Calculated properties

Compound & Symmetry & Case & Theory & Remark & Result \\
\hline
Li4YOsO6 & C2 & - & r2SCAN meta-GGA & - & AFM ordering temperature (T_N) 12 K; molecular-field ordering temperature 19 K; Weiss temperature -29 K; magnon band width 3.8 meV; spin-wave velocity v_sw (maximum) 2.4 km s⁻¹; min. magnon speed 0.90 km s⁻¹ \\
K3La2NdTe6 & C2/m & - & r2SCAN+rVV10 & - & energy spacing of the two uppermost valence bands 0.00 eV \\
C11H11Br2NO5 & P-1 & - & HSE06 hybrid DFT & - & calculated band gap 3.0 eV \\
ordered Mg0.75Zn0.25O & Pmm2 & under biaxial strain of +3% in the (001) plane, other dimensions fixed & DFT (PBEsol) & - & energy relative to the unstrained structure 17.20 meV atom⁻¹; direction-averaged in-plane stress σ_ip (positive for tension) 8.062 GPa \\
Ag(111) on a GaSe(0001) [P6_3/mmc] substrate & - & - & r2SCAN+rVV10 with HSE06 band edges & this method failed a lab check: a barrier's change between two metals on one substrate & electron barrier height 0.373 eV; hole barrier height 1.42 eV \\
NiSi2 deposited on Si(001), with interfacial W & - & - & r2SCAN meta-GGA & - & areal energy density of the interface 0.84 J/m^2 \\
Sc4Pt3Ag & R-3m & - & r2SCAN meta-GGA & - & volume 18 Å³ per atom \\
calcium dihydrogen pyrophosphate & C2/c & Ca self-interstitial & HSE06 hybrid DFT & further charges may be stable & (2+/0) defect level above the top of the valence band 4.96 eV; (2+/0) defect level below the bottom of the conduction band 2.74 eV \\
Y5Ga2Sn & I4/mcm & - & r2SCAN meta-GGA & - & occupation n_4d per Y atom 1.9; DOS-weighted average of E − E_F over occupied Y 4d states -1.64 eV; occupation n_4s per Ga atom 1.2; DOS-weighted average of E − E_F over occupied Ga 4s states -6.30 eV; occupation n_4p per Ga atom 2.5; DOS-weighted average of E − E_F over occupied Ga 4p states -1.70 eV \\
ScAu3 & Pmmn & - & r2SCAN meta-GGA & - & volume-specific absorption cross-section σ_abs/V of a small sphere in H₂O (400–700 nm) 20 μm²/μm³; volume-specific absorption cross-section σ_abs/V of a small sphere in H₂O (700–1350 nm) 6.0 μm²/μm³ \\
V2MnCoIr2Ga2 & P-4m2 & - & r2SCAN meta-GGA & - & ε_2 at 3 eV excluding the intraband (Drude) term 22; ε_2 at 5 eV excluding the intraband (Drude) term 11 \\
amorphous 85ZrO2–15TiO2 (mol%) & - & - & r2SCAN meta-GGA & a learned potential made the glass & static k value 25.426 \\
distrontium diphosphate & C2/m & - & r2SCAN meta-GGA & elastically unstable & stiffness matrix element C44 42.1 GPa; stiffness matrix element C55 55.4 GPa; stiffness matrix element C66 22.6 GPa; stiffness matrix element C15 -21.4 GPa; stiffness matrix element C25 29.0 GPa; stiffness matrix element C35 5.5 GPa \\
Tl2Mg(CO3)2 & R-3 & - & r2SCAN+rVV10 & - & net spin moment 0.0 μB/atom \\
Ni4BiSb12 & Im-3 & - & r2SCAN meta-GGA & - & unscreened Drude ħω_p 4.07 eV; energy of the lowest plasmon mode 15.98 eV; localised surface plasmon Q factor (−ε_1/ε_2) for 633 nm light 0.14; solar energy absorption of an opaque layer 33 %; luminous transmittance of a 10 nm thick film 15 %; ⟨ε_2^inter⟩ (800–2500 nm) 51 \\
C-type lutetium(III) oxide & - & - & r2SCAN, averaged at 300 K, over all directions & - & mean hole effective mass m_h* 3.72 mₑ \\
YOF & Pnma & C on O's site & HSE06 hybrid DFT & - & (4+/2+) defect level above the top of the valence band 2.82 eV; (4+/2+) defect level below the bottom of the conduction band 3.84 eV; (2+/+) defect level above the top of the valence band 2.87 eV; (2+/+) defect level below the bottom of the conduction band 3.79 eV; (-/2-) defect level above the top of the valence band 4.26 eV; (-/2-) defect level below the bottom of the conduction band 2.39 eV \\
TiTa3Re4 & R-3m & (10-10) face & r2SCAN meta-GGA & - & vacuum work function 4.1 eV \\
Ca2Ag4InGa3 & P-4m2 & - & r2SCAN meta-GGA & - & occupation n_4s per Ga atom 1.5; DOS-weighted average of E − E_F over occupied Ga 4s states -6.33 eV; occupation n_4p per Ga atom 2.7; DOS-weighted average of E − E_F over occupied Ga 4p states -2.46 eV \\
layered hexagonal MgMoN2 & - & - & r2SCAN meta-GGA & - & optical dielectric constant 11.2; ionic dielectric constant ε_ion 4.08; index of refraction 3.34; linear birefringence 1.187; reflectivity below the band gap 0.291; α_el 7.11 Å³ per formula unit \\
silver hexafluorotantalate & R-3 & electrons & r2SCAN with spin–orbit coupling & The electrons are so heavy that they may hop rather than move in bands, which the calculation assumes & S (300 K, doping 1e+18 cm⁻³) -761 μV/K; S (300 K, doping 1e+19 cm⁻³) -563 μV/K; S (300 K, doping 1e+20 cm⁻³) -365 μV/K; S (300 K, doping 1e+21 cm⁻³) -174 μV/K \\
C6H8FeN10O2S2 & C2/c & - & r2SCAN+rVV10 & - & sulfur electric field gradient (V_zz) 19.7 ×10²¹ V/m²; asymmetry parameter of the electric field gradient at S 0.05; magnitude of the S quadrupole coupling constant 33.1 MHz; max. NQR freq. (S) 16.6 MHz \\
B3As2Sb & P3m1 & -1.5% biaxial strain in the (10-10) plane & B3PW91 & - & calculated lowest direct bandgap 2.660 eV \\
Eu2RhIrSn4 & Amm2 & - & r2SCAN meta-GGA & - & partial DOS of Eu 5d states at E_F per eV and Eu atom 0.35; partial DOS of Eu 4f states at E_F per eV and Eu atom 0.81; partial DOS of Rh 4d states at E_F per eV and Rh atom 0.40; partial DOS of Ir 5d states at E_F per eV and Ir atom 0.44; partial DOS of Sn 5s states at E_F per eV and Sn atom 0.050; partial DOS of Sn 5p states at E_F per eV and Sn atom 0.25 \\